Computed values

Formula  Symmetry  experiment  Functional  Result
triclinic KH2PO4  P-1  KH2PO4 (I-42d): density 2.338 g/cm³ (298 K)  r²SCAN  energy above hull 7 meV/atom; cohesive energy 4.49 eV/atom; density 2.33 g/cm³
rhombohedral zirconium sulfide (ZrS2)  R-3m  ZrS2 (C6 (CdI2 type), P-3m1): density 3.87 g/cm³ (298 K); ZrS2 (P-3m1): cohesive energy 5.98 eV per atom (heats of formation)  r²SCAN+rVV10  energy above hull 0.0 meV/atom; cohesive energy 5.84 eV/atom; density 3.72 g/cm³
tetragonal calcium silver scandium fluoride (CaAgScF6)  P42nm  -  r²SCAN  energy above hull 41 meV/atom; cohesive energy 5.11 eV/atom; density 3.68 g/cm³
KBa4Bi3O  I4/mcm  -  r²SCAN+rVV10  energy above hull 0.0 meV/atom; cohesive energy 3.75 eV/atom; density 6.06 g/cm³; formation energy with spin-orbit coupling -1.482 eV/atom